When tetragonal BiVZr (I4/mmm) is calculated with r2SCAN, the volume of the unit cell (12 atoms) is 262.0 Å³ and the volume per atom is 21.84 Å³. We ran PBE+D3(BJ) on Janus SSeSn and found that its volume of the unit cell is 72.14 Å³ and its number of atoms in the cell is 3. When monoclinic H$_{3}$Rb$_{3}$S$_{2}$Se (P2$_{1}$/m) is calculated with r2SCAN+rVV10, the unit cell volume is 475.7 Å³, the number of atoms in the cell is 18 and the volume per atom is 26.43 Å³. When cubic perovskite PbSnO3 (Pm-3m) is calculated with LAK, the unit cell volume (Z = 1) is 68.83 Å³.